Simulation summary

crystal  symmetry  theory  result
CoNdC$_2$  Cc  r2SCAN meta-GGA  elastic constant C$_{11}$ 284 GPa; elastic constant C$_{12}$ 104 GPa; elastic constant C$_{13}$ 98.8 GPa; elastic constant C$_{22}$ 279 GPa; elastic constant C$_{23}$ 98.4 GPa; elastic constant C$_{33}$ 371 GPa
CrScCu$_2$O$_4$  P$\bar{3}$m1  r2SCAN+U  elastic constant C$_{11}$ 241 GPa; elastic constant C$_{12}$ 75.0 GPa; elastic constant C$_{13}$ 114 GPa; elastic constant C$_{33}$ 437 GPa; elastic constant C$_{44}$ 24.7 GPa; elastic constant C$_{14}$ -0.4 GPa
NaH$_6$TeO$_6$F  R3  r2SCAN+rVV10 and r2SCAN  elastic constant C$_{11}$ 62.0 GPa; elastic constant C$_{12}$ 20.9 GPa; elastic constant C$_{13}$ 33.5 GPa; elastic constant C$_{33}$ 92.1 GPa; elastic constant C$_{44}$ 25.4 GPa; elastic constant C$_{14}$ -6.8 GPa
PdSeO$_3$ (palladium(II) selenite)  P2$_1$/m  r2SCAN+rVV10  elastic constant C$_{44}$ 35.1 GPa; elastic constant C$_{55}$ 12.0 GPa; elastic constant C$_{66}$ 17.3 GPa; elastic constant C$_{15}$ 2.9 GPa; elastic constant C$_{25}$ -7.6 GPa; elastic constant C$_{35}$ 13.4 GPa
Rh5Sn7  I4mm  r2SCAN meta-GGA  elastic constant C$_{11}$ 214 GPa; elastic constant C$_{12}$ 104 GPa; elastic constant C$_{13}$ 87.3 GPa; elastic constant C$_{33}$ 207 GPa; elastic constant C$_{44}$ 53.8 GPa; elastic constant C$_{66}$ 81.5 GPa
Al$_2$Ir$_2$Fe$_2$MnTi  C2  r2SCAN meta-GGA  elastic constant C$_{44}$ 130 GPa; elastic constant C$_{55}$ 126 GPa; elastic constant C$_{66}$ 139 GPa; elastic constant C$_{15}$ 3.9 GPa; elastic constant C$_{25}$ 0.4 GPa; elastic constant C$_{35}$ 5.4 GPa
LaBaS$_2$F  P4/nmm  r2SCAN+rVV10  elastic constant C$_{11}$ 103 GPa; elastic constant C$_{12}$ 38.9 GPa; elastic constant C$_{13}$ 38.8 GPa; elastic constant C$_{33}$ 75.3 GPa; elastic constant C$_{44}$ 7.2 GPa; elastic constant C$_{66}$ 37.8 GPa
CoP4O12  P-1  r2SCAN+U  elastic constant C$_{44}$ 30.4 GPa; elastic constant C$_{55}$ 30.0 GPa; elastic constant C$_{66}$ 34.2 GPa; elastic constant C$_{14}$ -8.5 GPa; elastic constant C$_{15}$ -8.8 GPa; elastic constant C$_{16}$ 0.9 GPa
Ir$_2$SrBa  Amm2  r2SCAN meta-GGA  elastic constant C$_{44}$ 24.3 GPa; elastic constant C$_{55}$ 13.7 GPa; elastic constant C$_{66}$ 15.5 GPa
double perovskite RuCoLa$_2$O$_6$  -  r2SCAN+U  elastic constant C$_{44}$ 66.1 GPa; elastic constant C$_{55}$ 50.1 GPa; elastic constant C$_{66}$ 59.3 GPa; elastic constant C$_{15}$ 7.8 GPa; elastic constant C$_{25}$ -9.1 GPa; elastic constant C$_{35}$ 6.7 GPa
Rb$_3$SbS$_3$  P2$_1$3  r2SCAN+rVV10 and r2SCAN  elastic constant C$_{11}$ 29.4 GPa; elastic constant C$_{12}$ 11.2 GPa; elastic constant C$_{44}$ 8.2 GPa
Ta3Cr  P4/mmm  r2SCAN meta-GGA  elastic constant C$_{11}$ 281 GPa; elastic constant C$_{12}$ 161 GPa; elastic constant C$_{13}$ 163 GPa; elastic constant C$_{33}$ 273 GPa; elastic constant C$_{44}$ 60.8 GPa; elastic constant C$_{66}$ 60.0 GPa